Simulation summary

Q: What does r²SCAN give for LaBe$_3$H$_9$ (space group P1)?
A: The total magnetization is 0.00 μB per formula unit.